First-principles data

CaMgAgZn in F-43m / r²SCAN / E_hull 78 meV per atom / cohesive energy 2.23 eV atom⁻¹ / Fermi-level density of states 0.50 per eV per atom / γ_band 4.72 mJ/(mol K²) / density 4.65 g/cm³